Calculated properties

* CaTa₄H₅ in I-4m2, tetragonal, element: H: PET-MAD, harmonic (on a structure that the potential relaxed and DFT didn't) MLIP ratio of the top to the bottom of the first phonon gap (1 if gapless) 3.33, vibrational zero-point energy calculated with a machine learning force field 121.3 meV per atom, harmonic lattice entropy at 298 K from ML force field phonons 180 J/(mol K), harmonic vibrational heat capacity at T = 298 K using a machine-learning force field (MLFF) 135 J/(mol K), H phonon band center (MLIP) 1151 cm⁻¹
* CuZn₂InO₄ in P-3m1, trigonal: a learned potential, harmonic, on a structure that the potential relaxed and DFT didn't MLIP ratio of the top to the bottom of the first phonon gap (1 if gapless) 1.21, vibrational zero-point energy calculated with a machine learning force field 60.9 meV per atom, harmonic lattice entropy at 298 K from ML force field phonons 176.0 J/(mol K)
* CuBe₂InTe₄ in I-4, tetragonal: PET-OMAD, harmonic (on a structure that the potential relaxed and DFT didn't) MLIP ratio of the top to the bottom of the first phonon gap (1 if gapless) 1.07, vibrational zero-point energy calculated with a machine learning force field 35.9 meV per atom, harmonic lattice entropy at 298 K from ML force field phonons 283.2 J/(mol K), harmonic vibrational heat capacity at T = 298 K using a machine-learning force field (MLFF) 180.0 J/(mol K)
* YRu in Pm-3m, cubic: a learned potential, harmonic, on a structure that the potential relaxed and DFT didn't MLIP ratio of the top to the bottom of the first phonon gap (1 if gapless) 1, vibrational zero-point energy calculated with a machine learning force field 25.9 meV per atom, harmonic lattice entropy at 298 K from ML force field phonons 73.0 J/(mol K)